Calculated properties

Task: estimate the PBEsol+DMFT result for a (10-11) slab of Co5Ge3 (P63/mcm) (5.6 Å thick film).
Answer: electronic heat capacity coefficient γ 105.28 mJ/(mol K²)

Task: estimate the PBEsol+DMFT result for PtPd3Ni4 (I4/mmm) ((001) in-plane biaxial strain of -1.5%).
Answer: electronic heat capacity coefficient γ 84.00 mJ/(mol K²)

Task: estimate the PBEsol+DMFT result for HfNbCS (P-6m2).
Answer: electronic heat capacity coefficient γ 3.444 mJ/(mol K²)

Task: estimate the PBEsol+DMFT result for NiIn2Te4 (C2).
Answer: electronic heat capacity coefficient γ 24.787 mJ/(mol K²)

Task: estimate the PBEsol+DMFT result for NbSeS (C2/m).
Answer: electronic heat capacity coefficient γ 4.911 mJ/(mol K²)

Task: estimate the PBEsol+DMFT result for NbVN2 (P3m1) (at the lattice parameters of NbAlN2).
Answer: electronic heat capacity coefficient γ 9.676 mJ/(mol K²)

Task: estimate the PBEsol+DMFT result for WMn2Ga (P4/mmm).
Answer: electronic heat capacity coefficient γ 13.592 mJ/(mol K²)

Q: What does PBEsol+DMFT give for Pt2Pd2Ni5 (C2/m)?
A: The electronic heat capacity coefficient γ is 98.10 mJ/(mol K²).